Computed values

crystal, space group, functional, result
Sc2TiZnC, P4/mmm, DFT-r2SCAN, unit-cell volume (5 atoms) 83.65 Å³; volume per atom 16.73 Å³
WTaCN, "Cm, no. 8", DFT-PBEsol, unit-cell volume (Z = 2) 84.21 Å³; volume per atom 10.53 Å³
Ni₃PtCuCo₃, "Fmmm, no. 69", EAM (force field), cell volume 725.3 Å³; number of atoms in the cell 64
AlCuV, "P4/nmm, no. 129", MACE-MPA-0 (machine-learned potential), unit-cell volume (Z = 2) 80.79 Å³
MgNiCuSn, F-43m, r2SCAN+rVV10, unit-cell volume 236.5 Å³; number of formula units Z 4
TiBr₂, "P3̄m1, no. 164", r2SCAN0, cell volume (Z = 1) 85.95 Å³
Hg₂SeO₂F₂, "P2/c, no. 13", r2SCAN+rVV10, unit cell volume (Z = 2) 242.5 Å³; volume per atom 17.32 Å³
Ga₂Cu₂S₃Se, "Pc, no. 7", DFT-PBEsol, unit cell volume (16 atoms) 304.7 Å³
ZrFe₂PbO₆, "R3, no. 146", CHGNet 0.3.0 (machine-learned potential), "unit cell volume (hexagonal axes, Z = 3) 378.4 Å³; volume per atom 12.61 Å³"
GaBAsSb, "P3m1, no. 156", HISS, cell volume 243.4 Å³; number of formula units Z 3
ordered GaAs₀.₂₅Sb₀.₇₅, "R3m, no. 160", DFT-PBEsol, conventional cell volume (hexagonal axes) 650.3 Å³; number of atoms in the cell 24
Hf6W3PdAu2, Cmmm, PET-MAD-S 1.6 (machine-learned potential), unit cell volume (Z = 2) 445.2 Å³